When MoNbV₂ (P4/mmm, no. 123) (in the unit cell of V₂NbFe) is calculated with DFT-r2SCAN, the frequency of the lowest Γ-point optical mode (negative values denote imaginary frequencies) is 122.6 cm^-1.
We ran DFT-HSE06 on Al₃In₂As₂Sb₃ (R3m, no. 160) ((0001) plane strained biaxially by -1.5%) and found that its frequency of the lowest Γ-point optical mode (negative values denote imaginary frequencies) is 35.92 cm^-1.